MnHf(AsO₄)₂ [I4̄m2], at 300 K
functional: r2SCAN+U
lattice thermal conductivity: 7.1 W/(m K)
isotopically pure lattice thermal conductivity: 7.1 W/(m K)
lattice thermal conductivity in 100 nm grains: 5.0 W/(m K)
lattice thermal diffusivity: 2.7 mm²/s
isochoric heat capacity: 2.60 MJ/(m³ K)
heat capacity weighted anharmonic linewidth percent of frequency: 1.7

C₁₅H₂₁NO₂ [P1̄]
functional: r2SCAN+rVV10 shifted to the HSE06 gap
onset of direct absorption at 1 per μm: 5.62 eV
calculated onset above band gap: 0.01 eV
onset of direct absorption at 10 per μm: 5.76 eV
direct absorption at 589 nm: 0.00 per μm
efficiency of an ideal solar cell 0.5 μm thick by direct absorption: 0.0 %

HfPd₃Ga₂ [P3̄m1]
functional: DFT (r2SCAN)
resistivity times mean free path along worst axis: 26.0 ×10⁻¹⁶ Ω m²

orthorhombic FeSi₂
functional: vdW-DF3-opt2
magnetic moment: 0.0 μB/atom

La₂PdPt [Amm2]
functional: DFT (r2SCAN)
nearest neighbours (Pd–Pt): 3.04 Å
nearest neighbours (La–Pt): 3.06 Å
nearest neighbours (La–Pd): 3.07 Å

V₂PtC [P6₃/mmc]
functional: DFT (r2SCAN)
magnetic moment: 0.0 μB/atom

Ag₂CdSiTeS₃ [Cm]
functional: DFT (r2SCAN)
largest Pockels coefficient: 5.08 pm/V
largest n3r: 94.0 pm/V
largest n3r over the permittivity along the field: 9.47 pm/V

Bi₂O₂S [Pnnm], -0.5% uniaxial strain along [001]
functional: hybrid DFT (HSE06)
longest distance from S to its first shell of neighbours: 3.920 Å

C6H6CdN10O2S [P-1], (102) surface, ending in N over C2H2N
functional: r2SCAN+rVV10
outer atoms move out from slab middle (N): -1.03 Å

FeAuF₆ [R3̄]
functional: r2SCAN+U
nearest neighbours (Fe–F): 1.93 Å
nearest neighbours (Au–F): 2.11 Å

Ba3MgZn2 [P4/mmm]
functional: DFT (r2SCAN)
volume: 36 Å³/atom

Ag₂SiO₃ [P2₁2₁2₁]
functional: DFT (r2SCAN)
energy above hull: 13 meV/atom
cohesive energy: 4.73 eV/atom
density: 6.01 g/cm³
observed: density = 6070 kg/m³ (orthorhombic)

stannite Cu₂CdGeS₄
functional: DFT (r2SCAN)
strongest infrared line: 359 cm-1
strongest infrared line's intensity: 553 km/mol
total infrared intensity: 1739 km/mol
highest polar longitudinal frequency: 388 cm-1

CrTa₂Se₄ [C2/m]
functional: hybrid DFT (HSE06)
calculated band gap: 0.0 eV

TaPdAu₂ [P2₁/m]
functional: DFT (r2SCAN)
nearest neighbours (Ta–Pd): 2.68 Å
nearest neighbours (Au–Au): 2.82 Å
nearest neighbours (Ta–Au): 2.82 Å

NaSbCl2F4 [P42/m]
functional: DFT (r2SCAN)
hole mass (in the ab plane): 4.3 m_e

AgNbS₃ [P1̄]
functional: hybrid DFT (HSE06)
calculated band gap: 0.6 eV

CoCu₅Al₄ [P3m1]
functional: DFT (r2SCAN)
volume: 13 Å³/atom

Li₂HfZrO₂N₂ [P4/mmm]
functional: hybrid DFT (HSE06)
calculated least direct gap: 0.66 eV
calculated band gap with spin-orbit coupling: 0.58 eV
calculated least direct gap with spin-orbit coupling: 0.58 eV

LaYSi2O7 [C2/m], C2 order with 67% unlike pairs
functional: SevenNet-l3i5 (machine-learned potential)
bulk modulus: 120 GPa

NpNi₂Si₂ [I4/mmm], +1.5% biaxial strain in the (110) plane
functional: mBEEF
magnetic moment: 0.1 μB/atom

Sr₆TiRu₂O₁₂ [C2/m]
functional: DFT (r2SCAN)
magnetic moment: 0.0 μB/atom

In₂TiO₅ [Pnma], (203) surface
functional: DFT (r2SCAN)
surface energy: 1.2 J/m2

stannite Cu₂MgSnSe₄, at 300 K
functional: DFT (r2SCAN)
median free path (heat carriers): 170 nm
median speed (heat carriers): 2.1 km/s
median lifetime (heat carriers): 77 ps